ScIn3S6 in R3 was studied in derived from AMSET without the carriers' screening of phonons (r²SCAN's bands fitted to HSE06's, with spin-orbit coupling), and from the phonons' Boltzmann equation (r²SCAN+rVV10), where its peak p-type ZT at 900 K with the lattice thermal conductivity scaled from 300 K equals 0.563.